First-principles data

r²SCAN gives Cu$_{2}$GeSSe$_{2}$ [Cmc2$_{1}$] a cell volume V (Z = 4) of 489.6 Å³ and a volume per atom of 20.40 Å³. Stillinger-Weber (force field) gives Hg2Zn3SeTe4 [Imm2] a cell volume of 585.0 Å³, a number of formula units Z of 2 and a volume per atom of 29.25 Å³.